Simulation summary

Task: estimate the DFT-HSE06 result for Al₇MgCaSr [P4̄m2].
Answer: density of states within about 0.4 eV of the Fermi level 0.200 states/eV per atom

Q: What does DFT-r2SCAN give for the SnCuLa (0001) surface [P6₃/mmc] (terminated by CuSn over La and, on the other side, terminated by La over CuSn)?
A: The mean surface energy is 1.39 J/m² and the mean tensile surface stress averaged over directions is 1.3 N/m.